Calculated properties

| crystal | symmetry | functional | volume [Å³ per atom] |
|---|---|---|---|
| SmNiSb₂ | P4/nmm, tetragonal | r²SCAN | 23 |